Calculated properties

Compound & Symmetry & Theory & Result \\
\hline
Ag10CoNi & I4/mmm & PBEsol & C$_{13}$ 118.4 GPa; C$_{33}$ 149.5 GPa; C$_{44}$ 63.45 GPa; maximum atom-resolved spin moment 1.718 Bohr magnetons; Poisson's ratio (Hill) 0.361; speed of sound (longitudinal, polycrystalline) 4.141 km/s \\
TiZn$_{2}$Ga & P4/mmm, No. 123 & vdW-DF2 & C$_{13}$ 46.75 GPa; C$_{33}$ 125.8 GPa; C$_{44}$ 52.43 GPa; Poisson's ratio (Hill) 0.246; speed of sound (longitudinal, polycrystalline) 4.749 km/s; v$_{t}$ (polycrystal) 2.756 km/s \\